## yttrium monoaluminate perovskite, H_{i} defect
r²SCAN with HSE06 band edges results
charge-state transition level (-/+) referenced to the VBM: 4.64 eV
charge-state transition level (-/+) under the CBM: 2.72 eV

## HfRhSi2 [Cmcm, #63]
r2SCAN results
orbital-resolved DOS at E_F for Hf 5d (eV⁻¹ per Hf atom): 0.81
orbital-resolved DOS at E_F for Rh 4d (eV⁻¹ per Rh atom): 0.41
orbital-resolved DOS at E_F for Si 3p (eV⁻¹ per Si atom): 0.22

## MgPt7Sn2P2 [I4/mmm, #139]
r2SCAN results
orbital-resolved DOS at E_F for Pt 5d (eV⁻¹ per Pt atom): 0.31
orbital-resolved DOS at E_F for Sn 5s (eV⁻¹ per Sn atom): 0.11
orbital-resolved DOS at E_F for Sn 5p (eV⁻¹ per Sn atom): 0.52
orbital-resolved DOS at E_F for P 3p (eV⁻¹ per P atom): 0.52

## CaCo2Si2(100) surface [I4/mmm, #139], 9.6 Å thick
PBEsol results
calculated energy gap: 0.00 eV

## K2NaGdCl6 [Fm-3m]
r²SCAN+rVV10 results
saturation magnetization: 0.28 T

## LaYCr2C3 [Cm, #8]
r2SCAN results
C46: 16.9 GPa

## Rh2SnSb [Pmc21]
r2SCAN results
occupation n_4d per Rh atom: 8.5
Rh 4d-band center vs. E_F (occupied states): -2.62 eV
occupation n_5s per Sn atom: 1.4
Sn 5s-band center vs. E_F (occupied states): -7.74 eV
occupation n_5p per Sn atom: 2.5
Sn 5p-band center vs. E_F (occupied states): -3.48 eV

## ordered ferroelectric Hf0.5Zr0.5O2, S interstitial migration, doubly positive
r2SCAN results
migration barrier height along [1 0 0]: 1.39 eV
upper bound to the energy barrier for 2D migration in the (0 1 0) plane: 1.59 eV
upper limit of the migration energy for three-dimensional diffusion: 1.71 eV

## SrAl2Si2O8 [C2/c], holes
r²SCAN + SOC results
remark: The holes are so heavy that they may hop rather than move in bands, which the calculation assumes
thermoelectric power (TEP) at 900 K with doping of 1e+18 per cubic centimetre: 827 uV/K
thermoelectric power (TEP) at 900 K with doping of 1e+19 per cubic centimetre: 628 uV/K
thermoelectric power (TEP) at 900 K with doping of 1e+20 per cubic centimetre: 430 uV/K
thermoelectric power (TEP) at 900 K with doping of 1e+21 per cubic centimetre: 235 uV/K

## SrTiSi2O7 [C2]
r2SCAN results
cell volume per atom: 11.9 A^3/atom

## YPd3S4 [Pm-3n, #223]
r2SCAN results
unscreened plasma energy of the conduction electrons: 2.53 eV
lowest plasmon excitation energy: 19.57 eV
percentage of solar radiation absorbed by an opaque slab: 62 %
daylight transmission at 10 nm thickness: 35 %
avg. Im ε_inter for λ from 800 to 2500 nm: 7.4

## Ti6Fe4GeC6As [Pmm2, #25], double counting: fixed, bands: r2scan, kelvin: 600
r²SCAN+DMFT at 600 K with a fixed double counting results
magnetic-ion share of the DMFT DOS at the gap edge where that share is smaller (0 if gapless or if a wide band sets the gap): 0.00 %